Calculations on Ba2NdMoO6 (C2/m) with r2SCAN+U shifted to the HSE06 gap (remark: 4f levels left out) yield a calculated absorption threshold measured from the band-gap energy of 1.80 eV, a threshold energy for direct absorption of 10 per micrometer of 3.10 eV, a linear absorption coefficient (direct transitions, 589 nm) of 0.60 per μm and an ideal solar cell efficiency for a 0.5 μm thick absorber with direct absorption only of 13.1 %.